Computed values

HfNiGe (Pnma, No. 62)
functional: r2SCAN+rVV10
cell volume V: 179.4 Å³
number of formula units Z: 4

InGa5N6 (R3, No. 146)
functional: PET-MAD-S 1.6+D3(BJ) (machine-learned potential)
cell volume V (hexagonal axes): 428.3 Å³
number of formula units Z: 3
volume per atom: 11.90 Å³

La3Pt4Ge4 (Immm, No. 71)
functional: r²SCAN
cell volume V (Z = 2): 470.6 Å³
volume per atom: 21.39 Å³

CsYZnSe3 (Cmcm)
functional: PET-OMAD-S (machine-learned potential)
cell volume V (Z = 4): 698.6 Å³